Computed values

According to r²SCAN+U, spinel CoCr2O4 has a unit cell volume of 582.4 Å³, a number of formula units Z of 8 and a volume per atom of 10.40 Å³.
At the PET-OMAD-S (machine-learned potential) level, GeSiN2O (space group P21) shows a unit cell volume (Z = 2) of 128.9 Å³.
According to vdW-DF2, MoCu2Ru2Ni3 (space group Pmm2, No. 25) has a unit cell volume of 109.6 Å³ and a number of formula units Z of 1.
At the DFT (r2SCAN) level, Sr2PtGe3 (space group Pmm2, No. 25) shows a unit cell volume (Z = 1) of 148.5 Å³.
According to hybrid DFT (HSE06), Mg2MnCdS2Te2 (space group Cm) has a unit cell volume of 899.6 Å³ and a number of atoms in the cell of 32.
According to DFT (r2SCAN), Ba2RhPt (space group P-3m1, No. 164) has a unit cell volume (Z = 1) of 121.0 Å³.
According to DFT (r2SCAN), InCuGa2O4 (space group P-6m2) has a unit cell volume (8 atoms) of 94.65 Å³ and a volume per atom of 11.83 Å³.
According to MACE-MPA-0 (machine-learned potential), VOF (space group R-3, No. 148) has a unit cell volume (hexagonal axes, 54 atoms) of 599.8 Å³ and a volume per atom of 11.11 Å³.